Crystal & Space group & Theory & Result \\
\hline
CoPdF6 & R-3 & r2SCAN+U & magnetic Curie temperature 19 K; MFA critical temperature T_c 22 K; Curie–Weiss temperature 22 K; spin wave (SW) bandwidth W_SW 6.5 meV; spin-wave stiffness coefficient 27 meV Å²; exchange stiffness 0.33 pJ/m \\
Ca2SiS4 & Pnma & r²SCAN & volume per atom 24.7 Å^3/atom \\